Within LDA, CuAgS<sub>2</sub>C<sub>2</sub>O<sub>6</sub>F<sub>6</sub> in R3 (remark: doubtful: the cell and its end members may not have kept one structure) is found to have a formation energy referenced to the R-3 phases of AgSCO<sub>3</sub>F<sub>3</sub> and CuSCO<sub>3</sub>F<sub>3</sub> of 1.963 meV per atom.